Sr5Bi2OSe [#123] was studied in LDA (remark: doubtful: the result may owe much to the strain of another method's geometry), where its computed lowest direct bandgap equals 0.653 eV.
Within r²SCAN, AlBiO3 [#12] (on the lattice of ScBiO3) is found to have a computed lowest direct bandgap of 3.732 eV.